DFT results

Compound; Space group; experiment; Method; Remark; Result
CuAgCaCl₄; No. 62; -; PET-MAD, harmonic, on a structure that the potential relaxed and DFT didn't; -; "ratio of the lowest phonon gap's upper edge to its lower (1 if there is no gap) by a learned potential 1; zero-point energy by a learned potential 24.9 meV per atom; vibrational entropy at 298 K by a learned potential 294.0 J/(mol K)"
MnP-type ZrTe; No. 62; -; r²SCAN; -; "heat capacity at constant pressure at 300 K 49.2 J/(mol K); specific heat at 300 K 0.225 J/(g K); electrons part of heat capacity 0.6 J/(mol K)"
SrPa2Se5; I4/mcm; -; r2SCAN+rVV10; -; "energy above hull 20 meV/atom; cohesive energy 5.47 eV/atom; states at Fermi level 0.41 per eV per atom; unenhanced Sommerfeld coefficient 7.84 mJ/(mol K²); density 7.63 g/cm³; formation energy with spin-orbit coupling -1.832 eV/atom"
Mo₆AgS₈ Chevrel phase; -; Sommerfeld coefficient = 41 mJ/(mol K²) (Chevrel phase, single crystal, normal state at 60 kOe, extrapolated to 0 K, thermal relaxation calorimetry); r²SCAN; -; "energy above hull 31 meV/atom; cohesive energy 4.77 eV/atom; states at Fermi level 0.53 per eV per atom; unenhanced Sommerfeld coefficient 18.6 mJ/(mol K²); density 5.69 g/cm³"
amorphous In39Sn39Ge22 oxide; -; -; r2SCAN+rVV10; a learned potential made the glass; "vibrational entropy at 300 K 2.42 k_B per atom; zero-point energy 68.5 meV/atom"
Sb₁₀Se₃; No. 166; -; r2SCAN+rVV10; -; "vibrational entropy (50 K) 112 J/(mol K); vibrational entropy (100 K) 266 J/(mol K); vibrational entropy (200 K) 468 J/(mol K); vibrational entropy (298 K) 593 J/(mol K); vibrational entropy (600 K) 816 J/(mol K); vibrational entropy (1000 K) 982 J/(mol K)"
IrLaO₃; No. 62; -; r²SCAN; -; "isochoric heat capacity (50 K) 20.5 J/(mol K); isochoric heat capacity (100 K) 47.5 J/(mol K); isochoric heat capacity (200 K) 83.0 J/(mol K); isochoric heat capacity (298 K) 100.5 J/(mol K); isochoric heat capacity (600 K) 117.5 J/(mol K); isochoric heat capacity (1000 K) 122.0 J/(mol K)"
AlZr₄C₂P; No. 187; -; r²SCAN; -; "energy above hull 75 meV/atom; cohesive energy 6.60 eV/atom; states at Fermi level 0.40 per eV per atom; unenhanced Sommerfeld coefficient 7.52 mJ/(mol K²); density 5.58 g/cm³"